First-principles data

amorphous Ta78Nb12Hf10 oxide by r2SCAN+rVV10 (remark: a learned potential made the glass) => harmonic c_V at 100 K 0.133 J g⁻¹ K⁻¹, harmonic c_V at 150 K 0.194 J g⁻¹ K⁻¹, harmonic c_V at 200 K 0.242 J g⁻¹ K⁻¹, harmonic c_V at 250 K 0.277 J g⁻¹ K⁻¹, harmonic c_V at 300 K 0.304 J g⁻¹ K⁻¹, harmonic c_V at 400 K 0.340 J g⁻¹ K⁻¹
amorphous Sb–Te–Se (25 at.% Sb, 21 at.% Te and 54 at.% Se) by r2SCAN+rVV10 (remark: a learned potential made the glass) => harmonic c_V at 100 K 0.197 J g⁻¹ K⁻¹, harmonic c_V at 150 K 0.222 J g⁻¹ K⁻¹, harmonic c_V at 200 K 0.233 J g⁻¹ K⁻¹, harmonic c_V at 250 K 0.239 J g⁻¹ K⁻¹, harmonic c_V at 300 K 0.242 J g⁻¹ K⁻¹, harmonic c_V at 400 K 0.245 J g⁻¹ K⁻¹
amorphous FeCoP (atomic ratio Fe:Co:P = 60:20:20) by r2SCAN (remark: a learned potential made the glass; some cells are partly ordered) => harmonic c_V at 100 K 0.245 J g⁻¹ K⁻¹, harmonic c_V at 150 K 0.340 J g⁻¹ K⁻¹, harmonic c_V at 200 K 0.391 J g⁻¹ K⁻¹, harmonic c_V at 250 K 0.420 J g⁻¹ K⁻¹, harmonic c_V at 300 K 0.438 J g⁻¹ K⁻¹, harmonic c_V at 400 K 0.457 J g⁻¹ K⁻¹
amorphous In50Si30W20 oxide by r2SCAN+rVV10 (remark: a learned potential made the glass) => harmonic c_V at 100 K 0.173 J g⁻¹ K⁻¹, harmonic c_V at 150 K 0.250 J g⁻¹ K⁻¹, harmonic c_V at 200 K 0.309 J g⁻¹ K⁻¹, harmonic c_V at 250 K 0.354 J g⁻¹ K⁻¹, harmonic c_V at 300 K 0.390 J g⁻¹ K⁻¹, harmonic c_V at 400 K 0.440 J g⁻¹ K⁻¹